Computed values

r2SCAN+rVV10 gives the iron tantalum telluride Fe2TaTe3 (P2_1/m) a plasma frequency of 1.62 eV, a v_F,rms of 3.48 ×10⁵ m/s, a product of resistivity and mean free path of 70.4 ×10⁻¹⁶ Ω m², a minimum plasma energy ħω_p of 0.64 eV, a maximum Drude plasma frequency of 2.54 eV and a resistivity × MFP along the best axis of 30.5 ×10⁻¹⁶ Ω m². r2SCAN+rVV10 gives Mn2TeSe3 (P-3m1) a plasma frequency of 2.79 eV, a v_F,rms of 4.31 ×10⁵ m/s, a product of resistivity and mean free path of 29.8 ×10⁻¹⁶ Ω m², a minimum plasma energy ħω_p of 2.45 eV, a maximum Drude plasma frequency of 2.94 eV and a resistivity × MFP along the best axis of 26.3 ×10⁻¹⁶ Ω m². r2SCAN predicts that Ca5Al2 intermetallic (R-3m) has a plasma frequency of 1.13 eV, a v_F,rms of 2.62 ×10⁵ m/s, a product of resistivity and mean free path of 125 ×10⁻¹⁶ Ω m², a minimum plasma energy ħω_p of 1.00 eV, a maximum Drude plasma frequency of 1.19 eV and a resistivity × MFP along the best axis of 123 ×10⁻¹⁶ Ω m². r2SCAN gives Mg2Ag8Al (Immm) a plasma frequency of 6.19 eV, a v_F,rms of 9.46 ×10⁵ m/s, a product of resistivity and mean free path of 13.2 ×10⁻¹⁶ Ω m², a minimum plasma energy ħω_p of 4.76 eV, a maximum Drude plasma frequency of 6.88 eV and a resistivity × MFP along the best axis of 11.3 ×10⁻¹⁶ Ω m². r2SCAN gives LaYRu intermetallic (P2_1/c) a plasma frequency of 1.60 eV, a v_F,rms of 2.43 ×10⁵ m/s, a product of resistivity and mean free path of 50.7 ×10⁻¹⁶ Ω m², a minimum plasma energy ħω_p of 1.40 eV, a maximum Drude plasma frequency of 1.87 eV and a resistivity × MFP along the best axis of 37.3 ×10⁻¹⁶ Ω m². r2SCAN gives ScHf2Al2 intermetallic (P4/mbm) a plasma frequency of 3.85 eV, a v_F,rms of 3.63 ×10⁵ m/s, a product of resistivity and mean free path of 13.4 ×10⁻¹⁶ Ω m², a minimum plasma energy ħω_p of 2.53 eV, a maximum Drude plasma frequency of 5.63 eV and a resistivity × MFP along the best axis of 7.13 ×10⁻¹⁶ Ω m². r2SCAN gives Ni14RhPt intermetallic (Amm2) a plasma frequency of 5.23 eV, a v_F,rms of 3.31 ×10⁵ m/s, a product of resistivity and mean free path of 7.84 ×10⁻¹⁶ Ω m², a minimum plasma energy ħω_p of 4.54 eV, a maximum Drude plasma frequency of 5.82 eV and a resistivity × MFP along the best axis of 6.27 ×10⁻¹⁶ Ω m². r2SCAN predicts that Mg12AuIn3 intermetallic (P4/mmm) has a plasma frequency of 6.51 eV, a v_F,rms of 9.93 ×10⁵ m/s, a product of resistivity and mean free path of 12.0 ×10⁻¹⁶ Ω m², a minimum plasma energy ħω_p of 5.61 eV, a maximum Drude plasma frequency of 6.92 eV and a resistivity × MFP along the best axis of 10.8 ×10⁻¹⁶ Ω m².